DFT results

SrGa2P2 (space group R-3m, No. 166) by r²SCAN+rVV10 -> total magnetic moment per atom 0.0 μ_B/atom
V4Ga3Al2 (space group C2/m, No. 12) by DFT-r2SCAN -> total magnetic moment per atom 0.0 μ_B/atom